compound, symmetry, case, theory, remark, lowest zone-center optical phonon frequency (negative if imaginary) [1/cm]
Y₄AsP₂Se, P2/m, "+1.5% (001) biaxial strain, out-of-plane dimension fixed", GGA-PBEsol, -, 100.3
rock salt scandium nitride, Fm3̄m, "+1% (001) biaxial strain, out-of-plane dimension fixed", GGA-PBEsol, -, 271.9
MnPt3Ga2, P-3m1, -, HSE06 hybrid DFT, not the ground state, 73.15
InGaSSe2, Cc, -0.5% biaxial strain in the (010) plane, GGA-PBEsol, -, 46.42